Simulation summary

- C7H13N3 [P-1]: r2SCAN+rVV10 shifted to the HSE06 gap refractive index at 589 nm at 28° to the c axis 1.60, refractive index at 589 nm for light polarized at 47° to a 1.69, refractive index at 589 nm for light polarized at 34° to b 1.75
- SeO2 (selenium dioxide) [P4_2/mbc], T = 300 K: r2SCAN+rVV10 force from third-order IFCs as % of that from second-order IFCs at classical thermal displacements 14, % of heat-carrying phonon scattering from 4ph processes 15, Wigner coherence term as a percentage of total κL 12
- Lu3LaS6 [P2_1/m]: HSE06 calculated Eg^dir 1.81 eV, calculated SOC-corrected band gap 1.80 eV, volumetric mass density 6.17 g/cc, formation energy with respect to competing phases -5 meV per atom
- Cr2Mo6V3 [C2/m]: r2SCAN ρ × λ (worst axis) 17.7 ×10⁻¹⁶ Ω m²
- TiCl3 (titanium trichloride) [P3_1]: r2SCAN+U+rVV10 E_form -1.90 eV per atom [measured: TiCl3 (phase not stated): formation enthalpy = -172.3 kcal/mol (298 K, reduction equilibria)]
- Pb2Hg2AsP2Sb [C2]: r2SCAN (remark: doubtful: two programs disagree under PBEsol) atomic volume 30.0 A^3/atom
- palladinite (palladium(II) oxide): HSE06 calculated Eg^dir 0.90 eV [measured: band gap = 1.0 eV]
- Al6Y [P4/nbm], neutral Y-on-Al antisite defect (Y_Al) (5-fold site), supercell of 28 atoms: HSE06 near-Fermi-level density of states (DOS, window half-width ≈ 0.4 eV) 0.324 states/eV per atom
- Pr2SbO5F [P2_1/c]: r2SCAN stiffness coefficient c46 -1.5 GPa
- a-Si21.1B11.3Zr2.8O64.8: r2SCAN+rVV10 (remark: a learned potential made the glass) harmonic vibrational heat capacity per unit mass at 100 K 0.272 J/(g K), harmonic vibrational heat capacity per unit mass at 150 K 0.410 J/(g K), harmonic vibrational heat capacity per unit mass at 200 K 0.529 J/(g K), harmonic vibrational heat capacity per unit mass at 250 K 0.630 J/(g K), harmonic vibrational heat capacity per unit mass at 300 K 0.717 J/(g K), harmonic vibrational heat capacity per unit mass at 400 K 0.853 J/(g K)
- TiS2/ML MoSi2N4: r2SCAN+rVV10 unrelaxed separation energy per unit area 0.300 J m-2, out-of-plane spacing between the 2D layer and the electrode 3.26 angstrom, work function Φ of the contact 5.92 eV, E_vac(with sheet) − E_vac(without sheet) -0.494 eV
- CrGdSO6 [P-31c]: r2SCAN+U mean Bader atomic volume of gadolinium 14.7 Å^3, mean Bader atomic volume of chromium 7.8 Å^3, mean Bader atomic volume of sulfur 3.8 Å^3, mean Bader atomic volume of oxygen 12.1 Å^3
- sulvanite NbCu3Te4, Nb-on-Cu antisite defect (Nb_Cu), at the allowed chemical potentials that minimize its formation energy: r2SCAN+rVV10 with HSE06 band edges ΔEf(q = +2) with the Fermi energy at the VBM 1.18 eV, ΔEf(q = +1) with the Fermi energy at the VBM 1.27 eV, ΔEf(q = 0) with the Fermi energy at the VBM 1.89 eV, ΔEf(q = -1) with the Fermi energy at the VBM 3.12 eV, ΔEf(q = -2) with the Fermi energy at the VBM 4.92 eV
- FeMg2TeO6 [P1], T = 600 K: r2SCAN+U median phonon mean free path for heat conduction 16 nm, median group velocity of heat-carrying phonons 3.5 km/s, median phonon scattering time for heat-carrying modes 3.9 ps
- Cu3GeO10P2 [P2_1/m]: r2SCAN shortest P–O bond length 1.52 angstrom, shortest Ge–O bond length 1.73 angstrom, shortest Cu–O bond length 1.91 angstrom
- NpH4I5 [P1]: r2SCAN+rVV10 CB effective mass mn* within the layers 3.0 m_0, n-type DOS effective mass 2.8 m_0, effective DOS Nc (T = 300 K) 1.2e+20 per cm³, spacing of the two lowest conduction bands in the spin channel of the CBM 0.51 eV, energy distance to the bottom of the conduction band of opposite spin 0.03 eV, effective mass of a hole (m*h) 18 m_0
- PbCdTe2 [R3m]: r2SCAN+rVV10 E_form -0.35 eV per atom
- Ac2CoSnO6 [C2/m], neutral O vacancy (5-fold site), 30-atom cell: HSE06 (remark: not the ground state) calculated largest energy gap near the Fermi level 2.719 eV, calculated E_gap (HOMO-LUMO) 2.719 eV, net magnetic moment of the simulation cell (spin only) 9 μ_B, highest spin moment of any atom 2.664 μ_B
- Y5Ni2Ge [I4/mcm]: r2SCAN magnetic moment 0.00 μ_B/atom
- Zn3CaSeTe3 [R3m]: r2SCAN lattice constant a 4.382 angstrom, cell parameter along the c axis 43.70 angstrom, volumetric mass density 4.784 g/cc, ⟨dNN⟩ 2.621 angstrom, minimum first-shell distance around Zn 2.465 angstrom, maximum distance from Zn to its first-shell neighbors 2.682 angstrom
- delta-Al3Pd2: SOGGA (remark: doubtful: it includes the strain energy of another functional's geometry) E_form -0.76 eV per atom
- stannite ZnCu2SiTe4: r2SCAN + SOC SOC-induced split-off energy of the valence band 0.54 eV, spin-orbit-induced spin splitting in the valence band 0.00 meV, valence-band spin-splitting coefficient α 0.14 eV Å, spin-orbit-induced spin splitting in the conduction band 21 meV, k-linear conduction-band spin-splitting coefficient 0.54 eV Å
- orthorhombic bismuth chromite: r2SCAN+U energy above hull (E_hull) 20 meV per atom, volumetric mass density 8.80 g/cc, formation enthalpy with spin-orbit coupling -1.754 eV per atom [measured: BiCrO3 (perovskite, C2/c): density = 8.715 g/cm³ (from unit-cell volume)]
- PdIr3Mg2Si4 [P-4m2]: r2SCAN density of states at the Fermi energy 0.34 per eV per atom
- InPd2Zr2Sb [I-42d]: HSE06 + SOC Seebeck coefficient along a at zero doping and T = 300 K -364 μV/K, Seebeck coefficient along a at zero doping and T = 600 K -188 μV/K, Seebeck coefficient along a at zero doping and T = 900 K -146 μV/K, Sc (undoped, 300 K) -445 μV/K, Sc (undoped, 600 K) -324 μV/K, Sc (undoped, 900 K) -270 μV/K
- InKRb2F6 [Fm-3m]: r2SCAN (remark: has imaginary modes) electronic dielectric constant 2.02, index of refraction (n) 1.42, linear birefringence 0.000, below-gap reflectance 0.030, optical polarizability 11.5 Å³ per formula unit, max. polar LO freq. 517 cm^-1
- Y6GeSi2S3 [C2/m]: r2SCAN unscreened Drude plasma frequency ħω_p 2.46 eV, lowest principal unscreened plasma frequency 2.10 eV, energy of the lowest-lying plasmon 16.13 eV, solar absorptance of an opaque sample 60 %, VLT (10 nm film) 43 %, spectral width of the indefinite-permittivity range 0.00 eV
- Al2W3O12 [Pbcn]: PBE+D3 (remark: D3 may have made this false; the highest polar mode's) ωTO(Γ) 1030 cm^-1
- NH4NaSO4·2H2O [P212121]: r2SCAN+rVV10 energy above hull (E_hull) 1 meV per atom, atomisation energy per atom 3.83 eV per atom, volumetric mass density 1.83 g/cc [measured: density = 1.747 g/cm³ (lecontite, from X-ray cell)]
- amorphous Zn46Sn35Mg19 oxide: r2SCAN+rVV10 (remark: a learned potential made the glass) gravimetric density 5.635 g/cc, tensile modulus 105.491 GPa, mean cationic coordination number ⟨CN⟩ 4.914, mean bond length 2.027 angstrom, ΔE_form -1.866 eV per atom
- PbRb2Br2I2 [I4/mmm]: WC E_form -1.59 eV per atom
- IrAuS2 [P6_3/mmc]: HSE06 calculated Eg^dir 2.42 eV, calculated SOC-corrected band gap 2.07 eV, calculated Eg^dir (with SOC) 2.41 eV